crystal	symmetry	system	functional	d_max from Bi to its first coordination shell [Å]	relative change in volume ΔV/V_0 [%]
Cu3In2Bi	Amm2	at 5 GPa	r²SCAN	2.996	-6.979